DFT results

compound  symmetry  functional  remark  magnetic moment per formula unit [μB]
ZrCrS$_2$  #164  r²SCAN  the magnetic order is undecided  4.02
Ni$_3$PdCoFe$_3$  #25  PBEsol  another spin order may be lower  11.90
BaSrMnGaO5  Cm  r2SCAN+U+rVV10  -  0.00
MgSrSi  #62  r²SCAN  -  0.00
Al$_9$Fe$_3$Y$_2$  #15  r²SCAN  -  0.00
InCo$_2$La$_2$  #71  r²SCAN  -  0.00
NiRuGe  #129  AM05  -  0.48
TcNiCa$_2$O$_6$  #14  r2SCAN+U  -  1.0
RhNbGe  #216  HSEsol  -  0.00
La3RuPb  Cmcm  r²SCAN  -  0.53
Heusler VNi2Sn  Fm-3m  rSCAN  other calculations of this phase find no net moment  2.14
Y2ScN3  C2/m  r²SCAN  -  0.00
Zr$_2$MnSe$_4$  #12  r²SCAN  -  0.00
tetragonal germanium oxide  -  r2SCAN+rVV10  -  0.00
rock salt uranium monoxide  -  vdW-DF-cx  -  1.89
Th$_2$CN  #166  LDA  -  0.00
LiBa3GaP2H2S  Pmm2  r²SCAN  -  0.00
NbTaZnO$_6$  #12  r2SCAN0  -  0.00
Cu2GaMnSe4  C2  HSE06  another spin order may be lower  4.0
MnAl  #221  PBEsol  another spin order may be lower  1.87
Mn$_2$YSi$_2$  #139  r²SCAN  -  0.00
Ta$_3$Co$_2$CsO$_{10}$  #123  r²SCAN  another spin order may be lower  6.00
Ga$_3$Al$_3$Co$_2$Ti$_4$  #139  r2SCAN+rVV10  another spin order may be lower  1.28
CrNa$_4$SbO$_6$  #5  r2SCAN+U  -  0.00
Sn$_2$Cd$_2$AsP$_3$  #5  r²SCAN  -  0.00
Al$_7$LiO$_2$N$_6$  #10  PBEsol  -  0.00
WSrLiN$_3$  #9  r²SCAN  -  0.00
Cr$_3$C$_2$ (chrome carbide)  #62  LDA  -  0.00
Sn$_2$Al$_2$Ac$_3$  #71  r2SCAN+rVV10  -  0.00
2H-TaLiSe$_2$  -  r²SCAN  -  0.00
NaH$_2$PO$_4$ (sodium phosphate monobasic)  #43  PBE0  -  0.00
Mn$_4$SnSe$_2$Te$_3$  #119  PBEsol  another spin order may be lower  19.06